First-principles data

Crystal  Space group  Case  Method  Remark  Result
schmitterite (UTeO₅)  No. 57  -  r2SCAN+rVV10  -  bulk/shear modulus ratio 1.43; compressional wave velocity 3.48 km/s; shear wave velocity 2.09 km/s; average speed of sound 2.32 km/s; characteristic Debye temperature Θ 281 K; minimum lattice thermal conductivity κ_min 0.71 W/m·K
zinc-blende Si₀.₅Ge₀.₅  No. 216  As dopant on a Si site complexed with a B dopant on a Si site, ordered alloy phase  HSE06  As_Si–B_Si(0) can rearrange into a lower defect; shallow levels aren't counted  only stable charge state 0 e